r2SCAN predicts that the (010) face of SrAg<sub>2</sub>GeS<sub>4</sub> (I222) has an E<sub>vac</sub> − E<sub>VBM</sub> of 5.54 eV.

MS-B86bl predicts that the (110) face of Mg<sub>2</sub>SeTe (I-42d) (13.1 Å slab) has an E<sub>vac</sub> − E<sub>VBM</sub> of 5.98 eV.

TASK predicts that the (010) face of Ca<sub>5</sub>MgS<sub>6</sub> (C2/m) (5.9 Å slab) has an E<sub>vac</sub> − E<sub>VBM</sub> of 3.92 eV.

LDA predicts that the (010) face of Sr<sub>2</sub>GeNAs (P2<sub>1</sub>/m) (7.9 Å slab) has an E<sub>vac</sub> − E<sub>VBM</sub> of 2.85 eV.

r2SCAN gives the (001) face of LaGaSe<sub>2</sub> (Cmcm) (8.4 Å slab) an E<sub>vac</sub> − E<sub>VBM</sub> of 3.89 eV.

HISS predicts that a freestanding sheet of W<sub>3</sub>Mo<sub>2</sub>S<sub>10</sub> (Cm) (1L) has an E<sub>vac</sub> − E<sub>VBM</sub> of 6.41 eV.

r2SCAN predicts that the (10-12) face of Sr<sub>2</sub>CaO<sub>3</sub> (P-3m1) (terminated by Sr<sub>2</sub>CaO<sub>3</sub> over Sr<sub>2</sub>CaO<sub>3</sub>, from the bulk band edges) has an E<sub>vac</sub> − E<sub>VBM</sub> of 4.07 eV.

HSE06 gives the (001) face of K<sub>2</sub>OsCOBr<sub>5</sub> (Pnma) (terminated by O over Br, C, Br, Br and 2 K, from the bulk band edges) an E<sub>vac</sub> − E<sub>VBM</sub> of 7.02 eV.

r2SCAN+U gives the (111) face of fluorite-type manganese(II) fluoride an E<sub>vac</sub> − E<sub>VBM</sub> of 6.94 eV.

HSE06 predicts that the (10-1) face of Na<sub>2</sub>Mn(NH<sub>2</sub>)<sub>4</sub> (P2<sub>1</sub>/c) (terminated by H over H and Mn, from the bulk band edges) has an E<sub>vac</sub> − E<sub>VBM</sub> of 4.00 eV.

r2SCAN+rVV10 gives the (10-1) face of Bi<sub>3</sub>AsSe<sub>3</sub> (P2<sub>1</sub>/m) (terminated by a half-occupied layer of Bi over Se, a half-occupied layer of As, a half-occupied layer of Bi and Bi, from the bulk band edges) an E<sub>vac</sub> − E<sub>VBM</sub> of 4.33 eV.

r2SCAN+rVV10 gives the (100) surface of C10H20CaN2O8S2 (P-1) (ending in O over H (out of OH), half a plane of H, S, C, H, O (out of OH), 2 H, O, C and H, from the bulk band edges) an E<sub>vac</sub> − E<sub>VBM</sub> of 8.13 eV.

HSE06 gives the (11-20) face of magnesium sulfide (R3m) (terminated by MgS over MgS, from the bulk band edges) an E<sub>vac</sub> − E<sub>VBM</sub> of 7.23 eV.

TASK predicts that the (10-10) face of cesium magnesium iodide (P6<sub>3</sub>/mmc) (7.0 Å slab) has an E<sub>vac</sub> − E<sub>VBM</sub> of 5.64 eV.

r2SCAN+U gives the (11-20) face of 3R-silver ferrite (terminated by AgFeO<sub>2</sub> over AgFeO<sub>2</sub>, from the bulk band edges) an E<sub>vac</sub> − E<sub>VBM</sub> of 5.32 eV.

r2SCAN+rVV10 gives the (010) face of Mg<sub>4</sub>TeSe<sub>3</sub> (Pmn2<sub>1</sub>) an E<sub>vac</sub> − E<sub>VBM</sub> of 6.11 eV.